We ran GGA-PBEsol on Mg4SiGe (R-3m) and found that its unit-cell volume (hexagonal axes, 18 atoms) is 382.5 Å³.
When In32S16SeTe31 (Cm) is calculated with HSEsol, the volume of the conventional unit cell is 5146 Å³ and the number of formula units Z is 2.
When Al2CaO6Zr (R3) is calculated with r²SCAN, the unit cell volume (hexagonal axes, Z = 3) is 303.9 Å³ and the volume per atom is 10.13 Å³.
When Cs2HSb (P4/nmm) is calculated with r²SCAN+rVV10, the cell volume is 372.9 Å³ and the number of atoms in the cell is 8.
We ran LDA on Zr2CuAs2 (P63/mmc) and found that its unit-cell volume is 171.8 Å³, its number of atoms in the cell is 10 and its volume per atom is 17.18 Å³.
We ran HSE06+D3 on Cd5SeTe4 (P3m1) and found that its volume of the conventional unit cell is 646.4 Å³, its number of formula units Z is 2 and its volume per atom is 32.32 Å³.
We ran GGA-PBEsol on GeSi5 (C2/m) and found that its unit cell volume is 493.2 Å³, its number of formula units Z is 4 and its volume per atom is 20.55 Å³.
When Ge6SSeTe4 (P-3m1) is calculated with vdW-DF2, the unit-cell volume (12 atoms) is 346.3 Å³.